DFT results

Cs6H5Br (C2/m) by r2SCAN+rVV10 → Cs 5p orbital occupancy per atom 6.0, normalized first moment of the occupied Cs 5p projected density of states about the VBM -8.29 eV, H 1s orbital occupancy per atom 1.6, normalized first moment of the occupied H 1s projected density of states about the VBM -0.43 eV, Br 4p orbital occupancy per atom 5.8, normalized first moment of the occupied Br 4p projected density of states about the VBM -2.50 eV
V4InGaN2 (P-6m2) by r²SCAN → Ga 4s orbital occupancy per atom 1.2, occupied Ga 4s band centre relative to E_F -6.59 eV, Ga 4p orbital occupancy per atom 2.3, occupied Ga 4p band centre relative to E_F -3.28 eV, N 2p orbital occupancy per atom 4.1, occupied N 2p band centre relative to E_F -6.26 eV
ZnSr5Ba2 (Pbam) by r²SCAN → Ba 5p orbital occupancy per atom 6.0, occupied Ba 5p band centre relative to E_F -14.43 eV, Zn 3d orbital occupancy per atom 10, occupied Zn 3d band centre relative to E_F -7.14 eV
GaLaSr (Cmcm) by r²SCAN → Ga 4p orbital occupancy per atom 2.2, occupied Ga 4p band centre relative to E_F -1.45 eV
NaLi3SiO4 (I41/a) by r²SCAN → Si 3p orbital occupancy per atom 0.9, normalized first moment of the occupied Si 3p projected density of states about the VBM -3.43 eV, O 2p orbital occupancy per atom 5.3, normalized first moment of the occupied O 2p projected density of states about the VBM -1.82 eV
Nb2BeB (Amm2) by r²SCAN → Nb 4d orbital occupancy per atom 4.0, occupied Nb 4d band centre relative to E_F -1.96 eV, B 2p orbital occupancy per atom 2.5, occupied B 2p band centre relative to E_F -2.75 eV
SnIr3La6 (P2_1/m) by r²SCAN → La 5d orbital occupancy per atom 2.1, occupied La 5d band centre relative to E_F -2.20 eV, La 4f orbital occupancy per atom 0.2, occupied La 4f band centre relative to E_F -2.11 eV, Ir 5d orbital occupancy per atom 8.0, occupied Ir 5d band centre relative to E_F -2.66 eV
Ga2MgSrSi (Imm2) by r²SCAN → Ga 4s orbital occupancy per atom 1.2, occupied Ga 4s band centre relative to E_F -7.00 eV, Ga 4p orbital occupancy per atom 2.7, occupied Ga 4p band centre relative to E_F -3.27 eV, Si 3p orbital occupancy per atom 3.5, occupied Si 3p band centre relative to E_F -3.05 eV
Ni7Sb3 (C2/m) by r²SCAN → Ni 3d orbital occupancy per atom 9.0, occupied Ni 3d band centre relative to E_F -1.97 eV, Sb 5s orbital occupancy per atom 1.6, occupied Sb 5s band centre relative to E_F -10.82 eV, Sb 5p orbital occupancy per atom 3.6, occupied Sb 5p band centre relative to E_F -5.11 eV
Mn8O21 (P-1) by r2SCAN+U → Mn 3d orbital occupancy per atom 4.8, normalized first moment of the occupied Mn 3d projected density of states about the VBM -4.80 eV, O 2p orbital occupancy per atom 4.6, normalized first moment of the occupied O 2p projected density of states about the VBM -3.51 eV
ZnMg3Ca6 (P2_1/m) by r²SCAN → Zn 3d orbital occupancy per atom 10, occupied Zn 3d band centre relative to E_F -7.11 eV
Ni3MnCa2Ge4 (P-4m2) by r²SCAN → Mn 3d orbital occupancy per atom 5.6, occupied Mn 3d band centre relative to E_F -2.96 eV, Ni 3d orbital occupancy per atom 8.9, occupied Ni 3d band centre relative to E_F -2.02 eV, Ge 4s orbital occupancy per atom 1.5, occupied Ge 4s band centre relative to E_F -8.86 eV
AuPtMg3 (Fmmm) by r²SCAN → Pt 5d orbital occupancy per atom 9.5, occupied Pt 5d band centre relative to E_F -3.54 eV, Au 5d orbital occupancy per atom 9.8, occupied Au 5d band centre relative to E_F -5.13 eV
Zr4Ge2CN (P-3m1) by r²SCAN → C 2p orbital occupancy per atom 3.3, occupied C 2p band centre relative to E_F -3.32 eV, N 2p orbital occupancy per atom 4.0, occupied N 2p band centre relative to E_F -5.44 eV
Cs2Zn3GeP4 (C222) by r2SCAN+rVV10 → Ge 4p orbital occupancy per atom 2.5, P 3p orbital occupancy per atom 4.4, normalized first moment of the occupied P 3p projected density of states about the VBM -2.45 eV
IrNb3N (Cmcm) by r²SCAN → Nb 4d orbital occupancy per atom 3.9, occupied Nb 4d band centre relative to E_F -3.00 eV, Ir 5d orbital occupancy per atom 7.8, occupied Ir 5d band centre relative to E_F -3.66 eV, N 2p orbital occupancy per atom 4.0, occupied N 2p band centre relative to E_F -6.30 eV